Simulation summary

## tetragonal Sc2RuIn in P4/mmm
MS2 results
unit cell volume: 76.81 Å³
number of formula units Z: 1
volume per atom: 19.20 Å³

## triclinic Ag2Ge in P-1
r2SCAN meta-GGA results
unit-cell volume (6 atoms): 105.6 Å³

## orthorhombic MgPd5 in Cmmm
r2SCAN+SOC results
cell volume: 180.7 Å³
number of formula units Z: 2

## tetragonal Cs2TeI2Cl4 in I4/mmm
r2SCAN+rVV10 results
unit cell volume: 643.7 Å³
number of atoms in the cell: 18
volume per atom: 35.76 Å³

## hexagonal lithium bismuthide in P6_3/mmc
GGA-PBE results
volume of the conventional unit cell: 160.8 Å³
number of formula units Z: 2

## tetragonal TiTaAl6 in P4/mmm
r2SCAN meta-GGA results
volume of the conventional unit cell: 125.2 Å³
number of formula units Z: 1

## tetragonal CaAgIn in I4/mmm
r2SCAN+SOC results
cell volume V: 314.1 Å³
number of formula units Z: 4
volume per atom: 26.18 Å³

## WMo in Cmmm
r2SCAN meta-GGA results
conventional cell volume: 63.11 Å³
number of formula units Z: 2

## NbWMn2 in Fm-3m
r2SCAN meta-GGA results
unit cell volume (Z = 4): 218.7 Å³

## rhombohedral RbPd2Te3 in R-3m
r2SCAN+rVV10 results
cell volume V (hexagonal axes): 1097 Å³
number of formula units Z: 6

## tetragonal ZnAu2Al in P4/mmm
HSE06 hybrid DFT results
conventional cell volume: 63.83 Å³
number of formula units Z: 1

## Sc3PdGa2 in P4/mmm
HSE06 hybrid DFT results
unit-cell volume (Z = 1): 111.2 Å³

## monoclinic Rb2Cd2O3 in C2/m
r2SCAN meta-GGA results
volume of the unit cell (Z = 2): 285.3 Å³
volume per atom: 20.38 Å³

## orthorhombic ZnAl8As6Se4 in C222
r2SCAN+rVV10 results
volume of the conventional unit cell (38 atoms): 878.9 Å³
volume per atom: 23.13 Å³

## monoclinic Ca3Ga4Al2 in C2/m
GGA-PBEsol results
volume of the conventional unit cell (18 atoms): 386.9 Å³

## tetragonal Ti4PdZn in P4/mmm
r2SCAN+D3(BJ) results
cell volume V: 93.90 Å³
number of formula units Z: 1
volume per atom: 15.65 Å³